Simulation summary

La3Rh7Au2 in R-3m | r2SCAN | ε1 at 633 nm -7.7 | imaginary permittivity ε″ at 633 nm 23
Ag3In in I4/mmm | r2SCAN | ε1 at 633 nm -14 | imaginary permittivity ε″ at 633 nm 9.3
Mg4In in I4/m | r2SCAN | ε1 at 633 nm -34 | imaginary permittivity ε″ at 633 nm 14
Sc2SbSe in P-6m2 | r2SCAN | ε1 at 633 nm 5.4 | imaginary permittivity ε″ at 633 nm 9.2
Sc2Pd8Si in Immm | r2SCAN | ε1 at 633 nm 6.1 | imaginary permittivity ε″ at 633 nm 21
LaPdSbH in P3m1 | r2SCAN | ε1 at 633 nm 5.0 | imaginary permittivity ε″ at 633 nm 6.8
Zr2CuAs3 in P-4m2 | r2SCAN | ε1 at 633 nm 1.4 | imaginary permittivity ε″ at 633 nm 18
BaRh2Zn3 in P6/mmm | r2SCAN | ε1 at 633 nm -0.87 | imaginary permittivity ε″ at 633 nm 14
YMgAgIn in F-43m | r2SCAN | ε1 at 633 nm 0.78 | imaginary permittivity ε″ at 633 nm 15
Pd5Pt3 in R-3m | r2SCAN | ε1 at 633 nm -21 | imaginary permittivity ε″ at 633 nm 19
Y2AgAu4Ga3 in P-4m2 | r2SCAN | ε1 at 633 nm -10 | imaginary permittivity ε″ at 633 nm 9.5
Ca2Zn2Ge in C2/m | r2SCAN | ε1 at 633 nm 1.2 | imaginary permittivity ε″ at 633 nm 18
BaMg2Zn4Al in R-3m | r2SCAN | ε1 at 633 nm -9.7 | imaginary permittivity ε″ at 633 nm 24
LaPdAg4 in F-43m | r2SCAN | ε1 at 633 nm -5.0 | imaginary permittivity ε″ at 633 nm 11
Ni2CuZn5 in I4/mmm | r2SCAN | ε1 at 633 nm -0.52 | imaginary permittivity ε″ at 633 nm 8.2
YbAgGa2 in Pnma | r2SCAN | ε1 at 633 nm 5.8 | imaginary permittivity ε″ at 633 nm 27
Nb3Zn2N in P4132 | r2SCAN | ε1 at 633 nm 4.1 | imaginary permittivity ε″ at 633 nm 28
Ca2AuGe in P4/mmm | r2SCAN | ε1 at 633 nm -11 | imaginary permittivity ε″ at 633 nm 9.2
Rh2SnSb in Pmn21 | r2SCAN | ε1 at 633 nm 5.0 | imaginary permittivity ε″ at 633 nm 22
Y4GeTe4 in C2/m | r²SCAN+rVV10 | ε1 at 633 nm 10 | imaginary permittivity ε″ at 633 nm 9.4
Sr2PdIn2 in C2/m | r2SCAN | ε1 at 633 nm -7.8 | imaginary permittivity ε″ at 633 nm 14
Ca2MgGa3Al4 in P-4m2 | r2SCAN | ε1 at 633 nm 7.4 | imaginary permittivity ε″ at 633 nm 33
AcNiGa2 in Cmmm | r2SCAN | ε1 at 633 nm -1.8 | imaginary permittivity ε″ at 633 nm 16
MgPt9Zn2 in P4/mmm | r2SCAN | ε1 at 633 nm -6.8 | imaginary permittivity ε″ at 633 nm 26
MgRh3Ga2 in P6/mmm | r2SCAN | ε1 at 633 nm -9.8 | imaginary permittivity ε″ at 633 nm 15
SrZn in Pm-3m | r2SCAN | ε1 at 633 nm -7.4 | imaginary permittivity ε″ at 633 nm 12
WAl6Ge in Pm-3 | r2SCAN | ε1 at 633 nm 16 | imaginary permittivity ε″ at 633 nm 28
LaYAu4 in C2/m | r2SCAN | ε1 at 633 nm -1.0 | imaginary permittivity ε″ at 633 nm 14
RhPt2Al3 in P4/mmm | r2SCAN | ε1 at 633 nm -4.6 | imaginary permittivity ε″ at 633 nm 7.6
Ru2VIn in P4/mmm | r2SCAN | ε1 at 633 nm 15 | imaginary permittivity ε″ at 633 nm 37
Ce5Al in P6/mmm | r2SCAN | ε1 at 633 nm -6.9 | imaginary permittivity ε″ at 633 nm 32
Sr2PdAu3Sn4 in P-4m2 | r2SCAN | ε1 at 633 nm -5.8 | imaginary permittivity ε″ at 633 nm 10